Computed values

[r2SCAN+rVV10] Ga2Te3 (space group I4_1md): mean on site force constant (Ga) = 129 N/m, mean on site force constant (Te) = 106 N/m
[r2SCAN] C54 TiGe2 (space group Fddd): mean on site force constant (Ti) = 165 N/m, mean on site force constant (Ge) = 122 N/m
[r2SCAN+U] YMnGeO5 (space group P-1): mean on site force constant (Y) = 198 N/m, mean on site force constant (Mn) = 320 N/m, mean on site force constant (Ge) = 586 N/m, mean on site force constant (O) = 236 N/m
[r2SCAN+U] MgVSi2O6 (space group C2/c): mean on site force constant (Mg) = 164 N/m, mean on site force constant (V) = 249 N/m, mean on site force constant (Si) = 743 N/m, mean on site force constant (O) = 337 N/m
[r2SCAN] Ag6SbAsS6 (space group R3): mean on site force constant (Ag) = 56 N/m, mean on site force constant (Sb) = 149 N/m, mean on site force constant (As) = 164 N/m, mean on site force constant (S) = 119 N/m
[r2SCAN+rVV10] mitrofanovite Pt3Te4: mean on site force constant (Pt) = 198 N/m, mean on site force constant (Te) = 137 N/m
[r2SCAN] Rb3K3HgF8 (space group R-3m): mean on site force constant (Rb) = 46 N/m, mean on site force constant (K) = 46 N/m, mean on site force constant (Hg) = 143 N/m, mean on site force constant (F) = 47 N/m
[r2SCAN] CaYbH2Cl2 (space group P4mm): mean on site force constant (Ca) = 89 N/m, mean on site force constant (Yb) = 94 N/m, mean on site force constant (H) = 55 N/m, mean on site force constant (Cl) = 64 N/m
[r2SCAN+U] Ce2O3 (space group P-3m1): mean on site force constant (Ce) = 195 N/m, mean on site force constant (O) = 116 N/m
[r2SCAN] Mg3ZnO4 (space group Pm-3m): mean on site force constant (Mg) = 181 N/m, mean on site force constant (Zn) = 160 N/m, mean on site force constant (O) = 184 N/m
[r2SCAN+rVV10] KBiSe2 (space group R-3m): mean on site force constant (K) = 35 N/m, mean on site force constant (Bi) = 82 N/m, mean on site force constant (Se) = 69 N/m
[r2SCAN] CaAlO(BO3) (space group Ccc2): mean on site force constant (Ca) = 133 N/m, mean on site force constant (Al) = 477 N/m, mean on site force constant (B) = 641 N/m, mean on site force constant (O) = 337 N/m
[r2SCAN] X2-Lu2SiO5 (space group C2/c): mean on site force constant (Lu) = 251 N/m, mean on site force constant (Si) = 751 N/m, mean on site force constant (O) = 274 N/m
[r2SCAN] NaLiSe (space group Pnma): mean on site force constant (Na) = 34 N/m, mean on site force constant (Li) = 43 N/m, mean on site force constant (Se) = 72 N/m
[r2SCAN+U] MgCoCr4O8 (space group F-43m): mean on site force constant (Mg) = 198 N/m, mean on site force constant (Co) = 194 N/m, mean on site force constant (Cr) = 379 N/m, mean on site force constant (O) = 243 N/m
[r2SCAN+rVV10] Sr2Hf3S8 (space group C2/m): mean on site force constant (Sr) = 84 N/m, mean on site force constant (Hf) = 186 N/m, mean on site force constant (S) = 125 N/m
[r2SCAN] Cr2VSe4 (space group C2/m): mean on site force constant (Cr) = 156 N/m, mean on site force constant (V) = 118 N/m, mean on site force constant (Se) = 136 N/m
[r2SCAN] MnCo5Ga4 (space group P4/mmm): mean on site force constant (Mn) = 190 N/m, mean on site force constant (Co) = 153 N/m, mean on site force constant (Ga) = 162 N/m
[r2SCAN] BaSr2TiO5 (space group Immm): mean on site force constant (Ba) = 80 N/m, mean on site force constant (Sr) = 148 N/m, mean on site force constant (Ti) = 307 N/m, mean on site force constant (O) = 141 N/m
[r2SCAN+U] Ba3Mn2IrO9 (space group R-3m): mean on site force constant (Ba) = 91 N/m, mean on site force constant (Mn) = 351 N/m, mean on site force constant (Ir) = 610 N/m, mean on site force constant (O) = 168 N/m
[r2SCAN+rVV10] Sc2VTe4 (space group Cm): mean on site force constant (Sc) = 107 N/m, mean on site force constant (V) = 94 N/m, mean on site force constant (Te) = 101 N/m
[r2SCAN] C15 SrIr2: mean on site force constant (Sr) = 114 N/m, mean on site force constant (Ir) = 121 N/m
[r2SCAN] Pb8Zn(BO3)6 (space group R-3): mean on site force constant (Pb) = 122 N/m, mean on site force constant (Zn) = 113 N/m, mean on site force constant (B) = 583 N/m, mean on site force constant (O) = 279 N/m
[r2SCAN+rVV10] BiTe2 (space group C2/m): mean on site force constant (Bi) = 74 N/m, mean on site force constant (Te) = 77 N/m
[r2SCAN+rVV10] BAsO3 (space group P2_1/c): mean on site force constant (B) = 615 N/m, mean on site force constant (As) = 379 N/m, mean on site force constant (O) = 346 N/m
[r2SCAN] Y6RuO12 (space group R-3): mean on site force constant (Y) = 221 N/m, mean on site force constant (Ru) = 527 N/m, mean on site force constant (O) = 171 N/m
[r2SCAN+rVV10] SrLaAgTe2Se (space group Cmcm): mean on site force constant (Ag) = 53 N/m, mean on site force constant (Sr) = 44 N/m, mean on site force constant (La) = 103 N/m, mean on site force constant (Te) = 78 N/m, mean on site force constant (Se) = 85 N/m
[r2SCAN+rVV10] InSiTe3 (space group C2/m): mean on site force constant (In) = 71 N/m, mean on site force constant (Si) = 206 N/m, mean on site force constant (Te) = 97 N/m
[r2SCAN+rVV10] Ca2P2Se6 (space group R-3): mean on site force constant (Ca) = 80 N/m, mean on site force constant (P) = 301 N/m, mean on site force constant (Se) = 118 N/m
[r2SCAN] NASICON Na4Zr2Si3O12: mean on site force constant (Na) = 38 N/m, mean on site force constant (Zr) = 407 N/m, mean on site force constant (Si) = 740 N/m, mean on site force constant (O) = 287 N/m
[r2SCAN] AgTiF5 (space group C2/c): mean on site force constant (Ag) = 57 N/m, mean on site force constant (Ti) = 472 N/m, mean on site force constant (F) = 125 N/m
[r2SCAN+U] Mg2Ni2Ta2O9 (space group P-3c1): mean on site force constant (Mg) = 173 N/m, mean on site force constant (Ni) = 178 N/m, mean on site force constant (Ta) = 568 N/m, mean on site force constant (O) = 230 N/m